Simulation summary

## uranium diarsenide (UAs₂) in P4/nmm
vdW-DF-cx results
formation energy: -0.7 eV per atom
observed: formation enthalpy -251 kJ/mol (298 K)